Simulation summary

CrTiB<sub>4</sub> in P6/mmm, No. 191 / r2SCAN / mean Bader charge (Ti): 1.54 e / mean Bader charge (Cr): 1.12 e / mean Bader charge (B): -0.67 e
CaY3Pt8 in P3m1 / r2SCAN / mean Bader charge (Ca): 1.38 e / mean Bader charge (Y): 1.78 e / mean Bader charge (Pt): -0.84 e
AlCu<sub>2</sub>Mg<sub>2</sub> in Immm, No. 71 / r2SCAN / mean Bader charge (Mg): 1.55 e / mean Bader charge (Cu): -1.91 e / mean Bader charge (Al): 0.71 e
In<sub>3</sub>Ir<sub>2</sub>La<sub>3</sub> in P-62m, No. 189 / r2SCAN / mean Bader charge (La): 1.40 e / mean Bader charge (Ir): -1.59 e / mean Bader charge (In): -0.34 e
PuCa<sub>4</sub>Se<sub>5</sub> in I4/mmm, No. 139 / r2SCAN+rVV10 / mean Bader charge (Ca): 1.49 e / mean Bader charge (Pu): 1.44 e / mean Bader charge (Se): -1.48 e
Ag<sub>4</sub>MgSb<sub>2</sub> in R-3m, No. 166 / r2SCAN / mean Bader charge (Mg): 1.58 e / mean Bader charge (Ag): -0.02 e / mean Bader charge (Sb): -0.76 e
BaMnP2O7 in P-1 / r2SCAN+U / mean Bader charge (Ba): 1.71 e / mean Bader charge (Mn): 1.60 e / mean Bader charge (P): 3.87 e / mean Bader charge (O): -1.58 e
YHPo in P-6m2, No. 187 / r2SCAN / mean Bader charge (Y): 1.81 e / mean Bader charge (H): -0.68 e / mean Bader charge (Po): -1.13 e
Ni2MnGa in Fm-3m / r2SCAN / mean Bader charge (Ni): -0.43 e / mean Bader charge (Mn): 0.66 e / mean Bader charge (Ga): 0.21 e
Hg3O2F2 in P21/c / r2SCAN / mean Bader charge (Hg): 1.11 e / mean Bader charge (O): -0.93 e / mean Bader charge (F): -0.73 e
C<sub>14</sub>H<sub>14</sub>Cu<sub>2</sub>I<sub>2</sub>N<sub>4</sub> in C2/c, No. 15 / r2SCAN+rVV10 / mean Bader charge (Cu): 0.56 e / mean Bader charge (C): 0.29 e / mean Bader charge (N): -1.29 e / mean Bader charge (H): 0.07 e / mean Bader charge (I): -0.52 e
CuC<sub>4</sub>ONH<sub>7</sub>Cl in C2/m, No. 12 / r2SCAN+rVV10 / mean Bader charge (N): -1.08 e / mean Bader charge (H): 0.04 e / mean Bader charge (Cu): 0.75 e / mean Bader charge (C): 0.47 e / mean Bader charge (O): -1.19 e / mean Bader charge (Cl): -0.67 e
Ag<sub>2</sub>S in P4/nmm, No. 129 / r2SCAN+rVV10 / mean Bader charge (Ag): 0.33 e / mean Bader charge (S): -0.66 e
C<sub>6</sub>H<sub>12</sub>FeN<sub>8</sub>O<sub>8</sub> in P-1, No. 2 / r2SCAN+rVV10 / mean Bader charge (Fe): 1.43 e / mean Bader charge (C): 0.93 e / mean Bader charge (O): -0.89 e / mean Bader charge (N): -0.69 e / mean Bader charge (H): 0.47 e
GaGeI in Cmcm, No. 63 / r2SCAN+rVV10 / mean Bader charge (Ga): 0.59 e / mean Bader charge (Ge): -0.18 e / mean Bader charge (I): -0.40 e
Al<sub>4</sub>IrRh<sub>2</sub>La in R-3m, No. 166 / r2SCAN / mean Bader charge (La): 1.35 e / mean Bader charge (Rh): -2.40 e / mean Bader charge (Ir): -2.92 e / mean Bader charge (Al): 1.59 e
PdNiSi<sub>2</sub> in Pmc2<sub>1</sub>, No. 26 / r2SCAN / mean Bader charge (Ni): -0.47 e / mean Bader charge (Pd): -0.65 e / mean Bader charge (Si): 0.56 e
YBaBS<sub>4</sub> in P2<sub>1</sub>/m, No. 11 / r2SCAN / mean Bader charge (Ba): 1.53 e / mean Bader charge (Y): 2.05 e / mean Bader charge (B): 1.60 e / mean Bader charge (S): -1.29 e
GaZr<sub>4</sub>Ge<sub>3</sub> in Pm, No. 6 / r2SCAN / mean Bader charge (Zr): 1.34 e / mean Bader charge (Ga): -1.10 e / mean Bader charge (Ge): -1.42 e
LiNpBr5 in C2/c / r2SCAN+U / mean Bader charge (Li): 0.90 e / mean Bader charge (Np): 2.19 e / mean Bader charge (Br): -0.62 e
CePS in Pnma, No. 62 / r2SCAN / mean Bader charge (Ce): 1.80 e / mean Bader charge (P): -0.55 e / mean Bader charge (S): -1.25 e
ZnAu<sub>14</sub>Pt in Amm2, No. 38 / r2SCAN / mean Bader charge (Pt): -0.24 e / mean Bader charge (Au): -0.03 e / mean Bader charge (Zn): 0.72 e
AlCuNi<sub>14</sub> in Amm2, No. 38 / r2SCAN / mean Bader charge (Ni): -0.13 e / mean Bader charge (Cu): -0.25 e / mean Bader charge (Al): 2.05 e
BaPdPtAs2 in I4/mmm / r2SCAN / mean Bader charge (Ba): 1.32 e / mean Bader charge (Pd): -0.26 e / mean Bader charge (Pt): -0.69 e / mean Bader charge (As): -0.19 e